{"compound": "YTi6Ge4", "space_group": "R-3m", "method": "r2SCAN", "elastic constant (C11) [GPa]": 204, "elastic constant (C12) [GPa]": 56.7, "elastic constant (C13) [GPa]": 63.7, "elastic constant (C33) [GPa]": 269, "elastic constant (C44) [GPa]": 54.6, "elastic constant (C14) [GPa]": -17.2}